First-principles data

crystal  symmetry  theory  result
IrTa7  Pm-3  M06-SX  conventional cell volume 142.1 Å³; number of formula units Z 1
Fe5Mn2Si8O24  Pnnm  r2SCAN+U  conventional cell volume (Z = 2) 918.1 Å³